DFT results

Compound; Space group; Functional; Mean ε_∞
MgTiNi2Bi2; I-42d; r²SCAN; 26.33
TiSi2-type RuAl2; -; r²SCAN; 19.50
SrAg2SnSe4; I222; r2SCAN+rVV10 and r2SCAN; 7.63